Calculated properties

| Formula | Symmetry | Functional | Unit-cell volume [Å³] | Number of formula units Z |
|---|---|---|---|---|
| orthorhombic Ga8P6Se2S | C222_1 | hybrid DFT (HSE06) | 1469 | 4 |